| compound | symmetry | functional | remark | result |
|---|---|---|---|---|
| Dy2TeS2 | #62 | hybrid DFT (HSE06) | 4f moments left out | total spin moment 0.00 μB/formula unit |
| NaCrO2 | C2/m | HSE03 | - | total moment μ_tot 0.00 μB per formula unit |
| Co5SbO12 | #12 | DFT (LDA) | another spin order may be lower | magnetic moment 2.95 μB per formula unit |
| germanium disulfide (GeS2) | #63 | DFT (r2SCAN) | - | total moment μ_tot 0.00 μB per formula unit |
| Pt2WO4 | C2/c | DFT (r2SCAN) | - | net magnetic moment 0.00 μB per formula unit |
| In2Al2Si11C11O6 | P3m1 | r²SCAN+rVV10 | - | magnetic moment 0.00 μB per formula unit |
| CsGdP4O12 | P21/c | DFT (r2SCAN) | - | total spin moment per formula unit 7.00 μB |
| RaBaGe | #62 | hybrid DFT (HSE06) | - | magnetic moment 0.00 μB/formula unit |
| Ti2NbW3O7 | #99 | DFT (r2SCAN) | the magnetic order is undecided | magnetic moment 0.51 μB per formula unit |
| Sc2Au4ZnAl | #164 | DFT (r2SCAN) | - | net moment 0.00 μB/formula unit |
| Zr3GeO7 | #15 | r²SCANh | - | magnetic moment 0.00 μB per formula unit |
| La2GaGe2 | #71 | DFT (r2SCAN) | - | magnetic moment 0.36 μB/formula unit |
| Mn4FeSb5 | C2221 | DFT (r2SCAN) | - | magnetic moment 17.40 μB per formula unit |
| NaMoAl2F6 | #225 | HISS | another spin order may be lower | total spin moment per formula unit 3.0 μB |
| Si5O4Se6 | I-4 | DFT (r2SCAN) | - | net moment 0.00 μB/formula unit |
| Mg4VO5 | #166 | r²SCAN+U | - | total magnetic moment 0.00 μB per formula unit |